Q: What does AMSET (on r2SCAN's bands) give for Rb2S3 (space group Cmc21)?
A: The mobility of electrons in the cell is 10.8 cm²/(V s) and the mobility of holes in the cell is 0.6 cm²/(V s).

Q: What does AMSET (on r2SCAN's bands) give for MgZnSi2P4 (space group I-4)?
A: The mobility of electrons in the cell is 470.1 cm²/(V s) and the mobility of holes in the cell is 226.5 cm²/(V s).